Sc2PtSi3 (space group Fmmm) by r2SCAN meta-GGA (remark: 68% if the elements aren't told apart) => area fraction of the dominant facet family in the Wulff shape 58 %